Computed values

Within r2SCAN+rVV10, Ca2CdBiSb in Cmc21 is found to have a c-axis hole effective mass of 0.093 m_0, a hole effective mass along the b axis of 0.38 m_0 and an a-axis hole effective mass of 0.51 m_0.
NaTiIO6 in P-31c was studied in DFT-r2SCAN, where its effective mass of holes in the a–b plane equals 4.5 m_0 and its c-axis hole effective mass equals 23 m_0.